Task: estimate the DFT-r2SCAN result for the (0001) surface of SrHf(BO3)2 in R-3 (ending in half a plane of Sr over BO3, from the bulk band edges).
Answer: surface IP 4.98 eV

Task: estimate the PET-MAD-S 1.6 (machine-learned potential) result for Sc2AuGa3 in P3m1.
Answer: formation energy -0.74 eV/atom